Calculated properties

trigonal Ca5Ta4O15 (P-3c1, no. 165) by DFT-r2SCAN → formation energy -3.27 eV atom⁻¹
Sr3BCNCl2 (Pnma) by DFT-r2SCAN → centroid of the Sr-projected phonon DOS 123 cm⁻¹, centroid of the B-projected phonon DOS 730 cm⁻¹, centroid of the C-projected phonon DOS 515 cm⁻¹, centroid of the N-projected phonon DOS 456 cm⁻¹, centroid of the Cl-projected phonon DOS 150 cm⁻¹
MnB4O7 (Cmcm) by r2SCAN+U and HSE06 → strongest IR peak position 1154 cm⁻¹, intensity of the strongest IR band 2009 km/mol, sum of IR intensities 11953 km/mol, ω_LO,max 1363 cm⁻¹
rhombohedral Ba2PtCu (R3m, no. 160), -0.75% biaxial strain in the (0001) plane by DFT-PBEsol → near-Fermi-level density of states (DOS, window half-width ≈ 0.2 eV) 0.935 states/eV per atom, average Fermi velocity 2.956 10⁵ m/s, strain energy per atom 1.128 meV per atom, mean biaxial stress (tension positive) -0.581 GPa
rhombohedral CaAu4Ga2Al (R-3m, no. 166) by DFT-r2SCAN → ħω_p (intraband, unscreened) 6.00 eV, smallest principal Drude plasma energy ħω_p 3.33 eV, first (lowest) plasmon energy 11.62 eV, negative of the ratio of the real to the imaginary part of the permittivity at 633 nm 0.37, solar absorptivity of the opaque material 27 %, T_vis of a 10 nm film 19 %
tetragonal Bi2ScO4F (P4/mmm, no. 123) by DFT-r2SCAN → m_e* (∥ ab) 0.28 m_e, electron effective mass m_e* along the c direction 0.30 m_e
La2AuP2O (C2/m), (20-3) surface, ending in P over O by DFT-r2SCAN → scalar surface stress ½ Tr f (positive if tensile) 0.9 N/m
monoclinic Mo2NiP3 (C2/m, no. 12) by DFT-r2SCAN → ε″ (interband, 0.5 eV) 63, ε″ (interband, 0.75 eV) 40, ε″ (interband, 1 eV) 34, ε″ (interband, 1.25 eV) 26, ε″ (interband, 1.5 eV) 23, ε″ (interband, 2 eV) 22
monoclinic WO3 (P21/c, no. 14) by DFT-HSE06 (remark: doubtful: this method may have relaxed the cell to another structure than the given one; without LO-TO splitting) → ω_max(Γ) 1113 cm⁻¹
monoclinic MnFe2I8 (C2/m, no. 12) by r2SCAN+U+rVV10 → ⟨V_Bader⟩(Mn) 13.6 Å^3, ⟨V_Bader⟩(Fe) 14.0 Å^3, ⟨V_Bader⟩(I) 47.0 Å^3
monoclinic RbKCrO4 (P21/m, no. 11) by DFT-r2SCAN → hole effective mass along a 3.4 m_e, m*_h,b 4.0 m_e
monoclinic TiSi2O6 (C2/c, no. 15), N(O), site 8f at 0.12 0.07 0.63, in the growth that favours it most by r2SCAN with HSE06 band edges (remark: further charges may be stable) → formation energy with the Fermi level at midgap 2.29 eV